1. 413 MAX phase AlTi4N3, wavelength: 633, thickness: 10: r²SCAN b* value 10, C* 10, planar-surface αs 39 %, visible light transmission (VLT) at 10 nm film thickness 22 %, spectral width of the hyperbolic region 0.00 eV, polarised reflectance contrast ΔR at 633 nm 10 points